Calculated properties

intermetallic Mg3Ni4Sn2 in P-3m1 by DFT (r2SCAN) (remark: metallic, and in good metals electrons carry most of the heat) => B/G 2.24, speed of longitudinal sound waves 5.08 km/s, transverse speed of sound 2.69 km/s, Debye velocity 3.00 km/s, T_Debye 364 K, theoretical minimum κ_L 0.96 W/(m·K)
intermetallic Y4NiAl in F-43m by DFT (r2SCAN) (remark: metallic, and in good metals electrons carry most of the heat) => B/G 2.26, speed of longitudinal sound waves 4.48 km/s, transverse speed of sound 2.36 km/s, Debye velocity 2.64 km/s, T_Debye 268 K, theoretical minimum κ_L 0.60 W/(m·K)
ThCr2Si2-type RbCo2Se2 in I4/mmm by DFT (r2SCAN) => B/G 1.55, speed of longitudinal sound waves 3.73 km/s, transverse speed of sound 2.20 km/s, Debye velocity 2.43 km/s, T_Debye 259 K, theoretical minimum κ_L 0.58 W/(m·K)
bismuth scandate (BiScO3) in R3m by DFT (r2SCAN) => B/G 2.18, speed of longitudinal sound waves 4.62 km/s, transverse speed of sound 2.47 km/s, Debye velocity 2.76 km/s, T_Debye 335 K, theoretical minimum κ_L 0.89 W/(m·K)
chromium oxide Cr3O8 in Pnnm by r2SCAN+U => B/G 1.14, speed of longitudinal sound waves 4.90 km/s, transverse speed of sound 3.11 km/s, Debye velocity 3.42 km/s, T_Debye 424 K, theoretical minimum κ_L 1.1 W/(m·K)
CuGa4Al in I4/mcm by DFT (r2SCAN) (remark: metallic, and in good metals electrons carry most of the heat) => B/G 2.35, speed of longitudinal sound waves 4.51 km/s, transverse speed of sound 2.35 km/s, Debye velocity 2.63 km/s, T_Debye 308 K, theoretical minimum κ_L 0.79 W/(m·K)
silver gold tin telluride Ag2AuSnTe4 in I-42m by r2SCAN+rVV10 (remark: metallic, and in good metals electrons carry most of the heat) => B/G 4.80, speed of longitudinal sound waves 3.08 km/s, transverse speed of sound 1.24 km/s, Debye velocity 1.41 km/s, T_Debye 132 K, theoretical minimum κ_L 0.31 W/(m·K)
La2NF2 in P-3m1 by r2SCAN+rVV10 (remark: metallic, and in good metals electrons carry most of the heat) => B/G 2.30, speed of longitudinal sound waves 5.21 km/s, transverse speed of sound 2.73 km/s, Debye velocity 3.05 km/s, T_Debye 354 K, theoretical minimum κ_L 0.90 W/(m·K)
C4H6Cl2CuN2O2 in Pc by r2SCAN+rVV10 => B/G 2.23, speed of longitudinal sound waves 3.73 km/s, transverse speed of sound 1.98 km/s, Debye velocity 2.21 km/s, T_Debye 300 K, theoretical minimum κ_L 0.89 W/(m·K)
intermetallic SrPdBi3 in Pmn21 by r2SCAN+rVV10 (remark: metallic, and in good metals electrons carry most of the heat) => B/G 5.30, speed of longitudinal sound waves 2.77 km/s, transverse speed of sound 1.08 km/s, Debye velocity 1.22 km/s, T_Debye 118 K, theoretical minimum κ_L 0.29 W/(m·K)
strontium iridium indium germanide SrIr4In2Ge4 in I-42m by DFT (r2SCAN) => B/G 1.72, speed of longitudinal sound waves 4.88 km/s, transverse speed of sound 2.79 km/s, Debye velocity 3.10 km/s, T_Debye 345 K, theoretical minimum κ_L 0.81 W/(m·K)
intermetallic Mg4IrAg3 in P4/mmm by DFT (r2SCAN) (remark: metallic, and in good metals electrons carry most of the heat) => B/G 1.96, speed of longitudinal sound waves 4.38 km/s, transverse speed of sound 2.42 km/s, Debye velocity 2.69 km/s, T_Debye 311 K, theoretical minimum κ_L 0.77 W/(m·K)
BiAlO3 in P21/c by DFT (r2SCAN) => B/G 1.76, speed of longitudinal sound waves 3.66 km/s, transverse speed of sound 2.08 km/s, Debye velocity 2.32 km/s, T_Debye 287 K, theoretical minimum κ_L 0.75 W/(m·K)
intermetallic NiRhIrPd in P4mm by DFT (r2SCAN) (remark: metallic, and in good metals electrons carry most of the heat) => B/G 1.98, speed of longitudinal sound waves 5.35 km/s, transverse speed of sound 2.94 km/s, Debye velocity 3.28 km/s, T_Debye 411 K, theoretical minimum κ_L 1.1 W/(m·K)
calcium palladium germanide Ca2PdGe2 in C2/m by DFT (r2SCAN) (remark: metallic, and in good metals electrons carry most of the heat) => B/G 1.76, speed of longitudinal sound waves 4.88 km/s, transverse speed of sound 2.78 km/s, Debye velocity 3.09 km/s, T_Debye 329 K, theoretical minimum κ_L 0.74 W/(m·K)
BaGa2Se4 in Cccm by r2SCAN+rVV10 => B/G 1.75, speed of longitudinal sound waves 3.40 km/s, transverse speed of sound 1.94 km/s, Debye velocity 2.15 km/s, T_Debye 210 K, theoretical minimum κ_L 0.43 W/(m·K)
Zr3Sn in Cmcm by DFT (r2SCAN) (remark: metallic, and in good metals electrons carry most of the heat) => B/G 2.25, speed of longitudinal sound waves 4.77 km/s, transverse speed of sound 2.52 km/s, Debye velocity 2.82 km/s, T_Debye 298 K, theoretical minimum κ_L 0.69 W/(m·K)
iridium zinc boride Ir7Zn5B3 in Pmma by DFT (r2SCAN) (remark: metallic, and in good metals electrons carry most of the heat) => B/G 2.55, speed of longitudinal sound waves 4.92 km/s, transverse speed of sound 2.50 km/s, Debye velocity 2.80 km/s, T_Debye 360 K, theoretical minimum κ_L 1.0 W/(m·K)
Sc2B3C in Pmm2 by DFT (r2SCAN) (remark: metallic, and in good metals electrons carry most of the heat) => B/G 0.98, speed of longitudinal sound waves 11.4 km/s, transverse speed of sound 7.47 km/s, Debye velocity 8.18 km/s, T_Debye 1152 K, theoretical minimum κ_L 3.3 W/(m·K)
intermetallic Sc6AgZn5 in Cmmm by DFT (r2SCAN) (remark: metallic, and in good metals electrons carry most of the heat) => B/G 1.78, speed of longitudinal sound waves 5.29 km/s, transverse speed of sound 3.00 km/s, Debye velocity 3.33 km/s, T_Debye 374 K, theoretical minimum κ_L 0.89 W/(m·K)
intermetallic MgNi3Zn4 in P4/mmm by DFT (r2SCAN) (remark: metallic, and in good metals electrons carry most of the heat) => B/G 2.67, speed of longitudinal sound waves 4.98 km/s, transverse speed of sound 2.49 km/s, Debye velocity 2.80 km/s, T_Debye 357 K, theoretical minimum κ_L 1.0 W/(m·K)
thallium vanadium fluoride Tl3VF6 in R-3m by r2SCAN+U => B/G 2.53, speed of longitudinal sound waves 2.53 km/s, transverse speed of sound 1.29 km/s, Debye velocity 1.44 km/s, T_Debye 160 K, theoretical minimum κ_L 0.39 W/(m·K)
Ta2CoP in P21/m by DFT (r2SCAN) (remark: metallic, and in good metals electrons carry most of the heat) => B/G 1.89, speed of longitudinal sound waves 5.69 km/s, transverse speed of sound 3.17 km/s, Debye velocity 3.53 km/s, T_Debye 434 K, theoretical minimum κ_L 1.1 W/(m·K)
scandium platinum aluminum silicide Sc2Pt2Al3Si in Cm by DFT (r2SCAN) (remark: metallic, and in good metals electrons carry most of the heat) => B/G 1.82, speed of longitudinal sound waves 5.65 km/s, transverse speed of sound 3.18 km/s, Debye velocity 3.54 km/s, T_Debye 412 K, theoretical minimum κ_L 1.0 W/(m·K)
C12H10N2S2 in P21 by r2SCAN+rVV10 => B/G 2.10, speed of longitudinal sound waves 3.54 km/s, transverse speed of sound 1.91 km/s, Debye velocity 2.13 km/s, T_Debye 288 K, theoretical minimum κ_L 0.84 W/(m·K)
Y3RhPt2Zn2In in Amm2 by DFT (r2SCAN) (remark: metallic, and in good metals electrons carry most of the heat) => B/G 3.45, speed of longitudinal sound waves 4.03 km/s, transverse speed of sound 1.84 km/s, Debye velocity 2.08 km/s, T_Debye 228 K, theoretical minimum κ_L 0.58 W/(m·K)
TaNSe in R-3m by r2SCAN+rVV10 => B/G 1.88, speed of longitudinal sound waves 3.48 km/s, transverse speed of sound 1.94 km/s, Debye velocity 2.16 km/s, T_Debye 252 K, theoretical minimum κ_L 0.63 W/(m·K)
chromium titanium vanadium telluride CrTiVTe4 in Cm by DFT (r2SCAN) => B/G 1.88, speed of longitudinal sound waves 3.75 km/s, transverse speed of sound 2.09 km/s, Debye velocity 2.33 km/s, T_Debye 236 K, theoretical minimum κ_L 0.51 W/(m·K)
dysprosium scandium sulfide Dy3Sc2S7 in C2/m by DFT (r2SCAN) (remark: metallic, and in good metals electrons carry most of the heat) => B/G 1.88, speed of longitudinal sound waves 5.35 km/s, transverse speed of sound 2.98 km/s, Debye velocity 3.32 km/s, T_Debye 358 K, theoretical minimum κ_L 0.82 W/(m·K)
FePO4·H2O in C2/c by r2SCAN+U => B/G 1.63, speed of longitudinal sound waves 6.49 km/s, transverse speed of sound 3.77 km/s, Debye velocity 4.18 km/s, T_Debye 583 K, theoretical minimum κ_L 1.7 W/(m·K)
sodium barium uranium oxide Na2BaU2O7 in I4/mmm by r2SCAN+U => B/G 1.91, speed of longitudinal sound waves 4.81 km/s, transverse speed of sound 2.67 km/s, Debye velocity 2.98 km/s, T_Debye 352 K, theoretical minimum κ_L 0.89 W/(m·K)
silver palladium selenide AgPd5Se8 in F-43m by DFT (r2SCAN) (remark: metallic, and in good metals electrons carry most of the heat) => B/G 5.30, speed of longitudinal sound waves 3.93 km/s, transverse speed of sound 1.53 km/s, Debye velocity 1.73 km/s, T_Debye 185 K, theoretical minimum κ_L 0.50 W/(m·K)